DFT results

At the r²SCAN+rVV10 level, AsH₆LiO₆ (space group P31c) shows a unit cell volume of 197.7 Å³, a number of formula units Z of 2 and a volume per atom of 7.060 Å³. At the r²SCAN+rVV10 level, MoSe₄W (space group P6̄m2) shows a volume of the unit cell (6 atoms) of 124.0 Å³. At the r²SCAN+rVV10 level, Sb₂SrZn (space group P4/nmm) shows a volume of the unit cell of 219.5 Å³ and a number of formula units Z of 2. At the PBEsol level, Ce2Mn2C3 (space group C2/m) shows a unit-cell volume (Z = 2) of 181.6 Å³ and a volume per atom of 12.97 Å³. At the PBE level, LuNaSSe (space group I4₁md) shows a unit cell volume (Z = 4) of 368.8 Å³. According to r2SCAN, Ag₃Nb₄O₁₂ (space group Im3̄) has a cell volume V (38 atoms) of 470.8 Å³. At the r2SCAN level, Bi₂Ga₆KRh₈ (space group P4/mmm) shows a cell volume V of 297.7 Å³ and a number of formula units Z of 1. At the r2SCAN level, La2TaNbO8 (space group Cm) shows a cell volume (24 atoms) of 328.3 Å³. According to r2SCAN, Ca2Sc2Sb2P (space group I4/mmm) has a volume of the unit cell (Z = 2) of 382.5 Å³ and a volume per atom of 27.32 Å³. According to r2SCAN, Bi₂F₈Zn (space group C2/m) has a cell volume V (Z = 2) of 317.7 Å³. According to r2SCAN, F₂HNa₃ (space group P3̄m1) has a cell volume of 75.37 Å³ and a number of atoms in the cell of 6. At the r2SCAN level, ilmenite-type sodium niobium oxide (space group R3̄) shows a cell volume (hexagonal axes, 30 atoms) of 384.2 Å³. At the PET-OMAD-S (machine-learned potential) level, BeCuGaSe₃ (space group Cm) shows a volume of the conventional unit cell of 237.8 Å³ and a number of atoms in the cell of 12. According to HSE06, Cu₂HgSe₄Si (space group Pmn2₁) has a unit cell volume of 365.3 Å³ and a number of atoms in the cell of 16. According to PBE, GeO₈Si₂Sn (space group Immm) has a unit cell volume of 229.1 Å³ and a number of formula units Z of 2. At the LDA level, RbGeI3 (space group Pm-3m) shows a cell volume of 191.1 Å³ and a number of formula units Z of 1. At the r2SCAN level, Co2TiSi2 (space group I4/mmm) shows a conventional cell volume of 125.6 Å³ and a number of atoms in the cell of 10. According to r2SCAN, La4Zn2S (space group C2/m) has a conventional cell volume (Z = 2) of 414.7 Å³. According to rev-vdW-DF2, stannous oxide (space group Pmn2₁) has a unit cell volume of 76.18 Å³ and a number of formula units Z of 2. At the PBE level, beta-nickel monoaluminide shows a volume of the conventional unit cell of 24.26 Å³ and a number of formula units Z of 1. According to PBE, CsF₈NaPb₃ (space group Pm3̄m) has a volume of the unit cell of 246.7 Å³, a number of formula units Z of 1 and a volume per atom of 18.98 Å³. At the rVV10 level, Se₆TaTe₂Ti₃ (space group P2/m) shows a volume of the conventional unit cell of 288.0 Å³, a number of atoms in the cell of 12 and a volume per atom of 24.00 Å³. According to rev-vdW-DF2, AlBN₂ (space group C2/m) has a unit-cell volume (16 atoms) of 174.4 Å³. At the r2SCAN level, Si2Ge3C (space group Cm) shows a unit cell volume of 209.2 Å³ and a number of atoms in the cell of 12.